Calculated properties

r2SCAN+rVV10 run on tetragonal Br5ClCs2Ta (I4mm) finished: band centre from the valence band top (filled shells, Cl 3p) = -4.65 eV
DFT-r2SCAN run on tetragonal zinc beryllium telluride (ZnBe3Te4) (I-42m) finished: density = 5.21 g/cm³, energy above competing phases = 10 meV/atom, cohesive energy = 3.22 eV/atom
DD-r2SCANH with spin-orbit coupling run on chalcopyrite BeP2Sn finished: calculated band gap = 1.65 eV
DFT-r2SCAN run on tetragonal Sc2RuPt intermetallic (P4/mmm) finished: reflectance (450 nm) = 39 %, reflectance (550 nm) = 49 %, reflectance (633 nm) = 60 %, reflectance (650 nm) = 61 %
DFT-r2SCAN run on tetragonal samarium indium germanide (Sm2InGe2) (P4/mbm) finished: mean interband ε2 from 800 to 2500 nm = 26
r2SCAN+rVV10 run on rhombohedral Ba8Rh3Ag intermetallic (R-3m) finished: electrons outside the atoms per formula unit = 0.16
DFT-r2SCAN run on Gd2Cu(SO4)2(TeO3)2 (P-1) finished: bulk over shear modulus = 1.69, longitudinal sound speed = 4.35 km/s, transverse sound speed = 2.51 km/s, mean sound speed = 2.78 km/s, Debye temperature = 347 K, minimum lattice thermal conductivity = 0.91 W/(m K)
DFT-r2SCAN run on cubic iron titanium silicide (Fe2TiSi) (Fm-3m), no spin finished: formation energy = -0.53 eV/atom